{"formula": "PtS2", "sg": "P-3m1", "xc": "QSGW", "minimum direct band gap (QSGW) [eV]": 1.33}